DFT results

Compound  Space group  Method  Result
TeS2O8  C2/m, #12  r²SCAN+rVV10  stiffness coefficient c46 -6.5 GPa
Mn-Ru-Al compound MnRu5Al4  P4/mmm, #123  DFT-r2SCAN  stiffness coefficient c11 350 GPa; stiffness coefficient c12 153 GPa; stiffness coefficient c13 152 GPa; stiffness coefficient c33 350 GPa; stiffness coefficient c44 142 GPa; stiffness coefficient c66 144 GPa
KMg(NH)(NH2)  Pnma, #62  DFT-r2SCAN  stiffness coefficient c44 12.6 GPa; stiffness coefficient c55 17.2 GPa; stiffness coefficient c66 13.5 GPa
Yb-Ga compound YbGa  Pm-3m, #221  DFT-r2SCAN  stiffness coefficient c11 74.4 GPa; stiffness coefficient c12 44.8 GPa; stiffness coefficient c44 53.8 GPa
thallium gadolinium telluride (Tl9GdTe6)  I4/m, #87  r²SCAN+rVV10  stiffness coefficient c16 1.3 GPa
scandium molybdenum germanide (Sc2Mo3Ge4)  Pnma, #62  DFT-r2SCAN  stiffness coefficient c44 106 GPa; stiffness coefficient c55 86.6 GPa; stiffness coefficient c66 80.8 GPa
zirconium iron germanide (ZrFe4Ge2)  Pnnm, #58  DFT-r2SCAN  stiffness coefficient c44 57.8 GPa; stiffness coefficient c55 105 GPa; stiffness coefficient c66 69.9 GPa
yttrium scandium aluminum silicide (YScAl3Si2)  Cm, #8  DFT-r2SCAN  stiffness coefficient c44 91.1 GPa; stiffness coefficient c55 72.3 GPa; stiffness coefficient c66 70.9 GPa; stiffness coefficient c15 4.4 GPa; stiffness coefficient c25 5.1 GPa; stiffness coefficient c35 6.8 GPa